Mn3N4 (Pnma) | DFT (r2SCAN) | net magnetic moment 0.00 μB per formula unit
Pd₃Fe (C2/m) | PW91 (remark: another spin order may be lower) | magnetic moment per formula unit 3.97 μB
NaCuCoO₂ (Pnma) | DFT (r2SCAN) (remark: another spin order may be lower) | total magnetic moment 3.0 μB/formula unit
inverse Heusler Mn₂CoAl | WC (remark: doubtful) | total magnetic moment 2.01 μB/formula unit
Hf₂Sn (Pnma) | DFT (r2SCAN) | total spin moment 0.00 μB/formula unit
Co2Fe2PtNi3 (I4mm) | DFT (r2SCAN) (remark: another spin order may be lower) | magnetic moment per formula unit 12.25 μB
KMn₄NCl₆ (Pm) | r2SCAN+U | net moment 0.00 μB per formula unit
CO2 (Pa-3) | HSE06+D3 | total spin moment 0.00 μB/formula unit
Mn₃Ag₅ (P2/m) | DFT-PBEsol | total spin moment 0.00 μB/formula unit
nickel monoxide (Cmcm) | hybrid DFT (HSE06) | total spin moment per formula unit 0.00 μB
BaBi₂O₄ (C2/m) | r2SCAN+rVV10 | net magnetic moment per formula unit 0.00 μB
Fe₃Al₃Si₂ (Pnna) | DFT (r2SCAN) | total spin moment per formula unit 1.00 μB
LaCo5 (Cccm) | DFT (LDA) (remark: doubtful; another spin order may be lower) | magnetic moment 5.66 μB per formula unit
K₂CdGeS₄ (I4̄2m) | r2SCAN+rVV10 | total magnetic moment 0.00 μB per formula unit
Ti3CoN (Cmcm) | DFT (r2SCAN) | magnetic moment 0.00 μB/formula unit
NiZrO₃ (R3̄) | r2SCAN+rVV10 (remark: other calculations of this phase find no net moment) | net moment 2.0 μB/formula unit
Mg3MnS4 (Cmmm) | DFT (r2SCAN) | magnetic moment per formula unit 0.00 μB
CoSeCl (C2/m) | r2SCAN+rVV10 | net moment 0.00 μB per formula unit
HfSi₂PoO₈ (C2/m) | DFT (r2SCAN) | total spin moment 0.00 μB per formula unit
Hg₃Mo₈Se₁₆ (P3̄m1) | r2SCAN+rVV10 | magnetic moment 0.00 μB per formula unit
BAs₃O₆ (P2₁) | DFT (r2SCAN) | net magnetic moment 0.00 μB per formula unit
VCo₄Ge₆ (I4̄2m) | DFT-PBEsol (remark: another spin order may be lower) | total magnetic moment 2.92 μB/formula unit
BaCuGa (P6₃/mmc) | rev-vdW-DF2 | total magnetic moment 0.00 μB/formula unit
Mn₂OI₂ (I4/mmm) | hybrid DFT (HSE06) | net magnetic moment 0.00 μB/formula unit
La₂RhO₄ (Cmce) | DFT (r2SCAN) (remark: the magnetic order is undecided) | magnetic moment 1.00 μB per formula unit
V₂MoS₆ (P6̄m2) | MS-B86bl (remark: another spin order may be lower) | magnetic moment 1.95 μB/formula unit
Cs₇Ag₄ (P3) | DFT (r2SCAN) | total spin moment 0.00 μB per formula unit
Rb₂YTe₃O₁₂ (R3̄m) | DFT (r2SCAN) | magnetic moment per formula unit 1.00 μB
HgZnCr2O8 (C2/m) | r2SCAN+rVV10 | total spin moment 0.00 μB/formula unit
Nd₂TeS₂ (P3̄m1) | DFT (r2SCAN) (remark: 4f moments left out) | net moment 0.00 μB per formula unit
CrNbRuSe6 (P1) | r2SCAN+rVV10 (remark: the magnetic order is undecided) | total spin moment 0.00 μB per formula unit
La₂MnNiO₆ (P2₁/c) | DFT (r2SCAN) | total magnetic moment 5.0 μB per formula unit